{"compound": "GeOF2", "space_group": "Pna21", "method": "DFT (r2SCAN)", "bulk elastic modulus [GPa]": 12}
{"compound": "Ga4Rh5Sc", "space_group": "P4/mmm, tetragonal", "method": "DFT (r2SCAN)", "bulk elastic modulus [GPa]": 195}
{"compound": "Ga3GeLaPd", "space_group": "I4mm, tetragonal", "method": "DFT (r2SCAN)", "bulk elastic modulus [GPa]": 79}
{"compound": "Y5Pd2As", "space_group": "I4/mcm", "method": "DFT (r2SCAN)", "bulk elastic modulus [GPa]": 72}
{"compound": "Ba3Mn2O9W", "space_group": "P-3m1, trigonal", "method": "r2SCAN+U", "bulk elastic modulus [GPa]": 143}
{"compound": "Al3Mg2Pd", "space_group": "P63/mmc, hexagonal", "method": "DFT (r2SCAN)", "bulk elastic modulus [GPa]": 92}
{"compound": "Pd3Te4", "space_group": "R-3m", "method": "r2SCAN+rVV10", "bulk elastic modulus [GPa]": 65}
{"compound": "Mg5Pd4Zn4", "space_group": "I4/m", "method": "DFT (r2SCAN)", "bulk elastic modulus [GPa]": 86}
{"compound": "Cd3HgO4", "space_group": "Pmn21, orthorhombic", "method": "DFT (r2SCAN)", "bulk elastic modulus [GPa]": 95}
{"compound": "KPaO3", "space_group": "Pm-3m", "method": "DFT (r2SCAN)", "bulk elastic modulus [GPa]": 144}
{"compound": "AlFe2Si", "space_group": "Fm-3m, cubic", "method": "DFT (r2SCAN)", "bulk elastic modulus [GPa]": 241}
{"compound": "rock-salt InAs", "space_group": "Fm-3m", "system": "at 1 GPa", "method": "MACE-MPA-0 (machine-learned potential)", "bulk elastic modulus [GPa]": 71, "lab value": "InAs (rock-salt, Fm-3m): bulk modulus 40.6 GPa (high-pressure phase, extrapolated to zero pressure, EDXD)"}
{"compound": "NbVAl6", "space_group": "P4/mmm", "method": "DFT (r2SCAN)", "bulk elastic modulus [GPa]": 134}
{"compound": "O8V3Zn2", "space_group": "P63mc, hexagonal", "method": "r2SCAN+U", "bulk elastic modulus [GPa]": 163}
{"compound": "AlAs2In6P5", "space_group": "Cm, monoclinic", "method": "SevenNet-0 (machine-learned potential)", "bulk elastic modulus [GPa]": 58}
{"compound": "BiSbSe3", "space_group": "R3m", "method": "r2SCAN+rVV10", "bulk elastic modulus [GPa]": 34}
{"compound": "AlDy2Ni2", "space_group": "Immm, orthorhombic", "method": "DFT (r2SCAN)", "bulk elastic modulus [GPa]": 98}
{"compound": "AsCdGaSe", "space_group": "R3m, rhombohedral", "method": "r2SCAN+rVV10", "bulk elastic modulus [GPa]": 63}
{"compound": "BYF (BaY2F8)", "space_group": "C2/m, monoclinic", "method": "r2SCAN+rVV10", "bulk elastic modulus [GPa]": 93}
{"compound": "CrCu5", "space_group": "Cmmm, orthorhombic", "method": "DFT (r2SCAN)", "remark": "not the ground state", "bulk elastic modulus [GPa]": 143}
{"compound": "BiO3Y", "space_group": "R3c, rhombohedral", "method": "DFT (r2SCAN)", "bulk elastic modulus [GPa]": 48}
{"compound": "Ca7Al10", "space_group": "R-3m", "method": "DFT (r2SCAN)", "bulk elastic modulus [GPa]": 46}
{"compound": "Mg3PdSc4", "space_group": "P4/mmm, tetragonal", "method": "DFT (r2SCAN)", "bulk elastic modulus [GPa]": 60}
{"compound": "GeLa2O2S3", "space_group": "Pnma, orthorhombic", "method": "DFT (r2SCAN)", "bulk elastic modulus [GPa]": 73}